Simulation summary

At the r2SCAN-L level, NaLaHf2O6 (space group R3) shows a volume of the unit cell (hexagonal axes) of 395.8 Å³, a number of formula units Z of 3 and a volume per atom of 13.19 Å³.